DFT results

Within DFT (r2SCAN), tetragonal La-Sc-Ag compound LaSc₂Ag₂ (P4/mbm, no. 127) is found to have a La 5d PDOS at E_F (states/eV/La atom) of 1.17, a La 4f PDOS at E_F (states/eV/La atom) of 0.11, a Sc 3d PDOS at E_F (states/eV/Sc atom) of 1.14 and an Ag 4d PDOS at E_F (states/eV/Ag atom) of 0.055.

A (110) slab of Heusler GaNi₂Ti (Fm3̄m, no. 225) (film 6.2 angstroms in thickness) was studied in DFT-PBEsol, where its E_surf equals 1.9 J m⁻².

Within PBE0, V_O-Zr_Hf in monoclinic hafnium oxide (P2₁/c, no. 14) is found to have a binding energy of the complex (energy released on pairing) for (Zr_Hf-V_O)²⁺ from Zr_Hf⁰ + V_O²⁺ of 0.02 eV, a binding energy of the complex (energy released on pairing) for (Zr_Hf-V_O)⁺ from Zr_Hf⁰ + V_O⁺ of 0.07 eV, a binding energy of the complex (energy released on pairing) for (Zr_Hf-V_O)⁰ from Zr_Hf⁰ + V_O⁰ of 0.07 eV, a binding energy of the complex (energy released on pairing) for (Zr_Hf-V_O)⁻ from Zr_Hf⁰ + V_O⁻ of 0.24 eV and a binding energy of the complex (energy released on pairing) for (Zr_Hf-V_O)²⁻ from Zr_Hf⁻ + V_O⁻ of 0.25 eV.

tetragonal scandium silicide (Sc₅Si₃) (I4/mcm, no. 140) was studied in DFT (r2SCAN), where its mean-field transition temperature T_MF equals 175 K, its T_CW equals 167 K and its magnon bandwidth W equals 445 meV.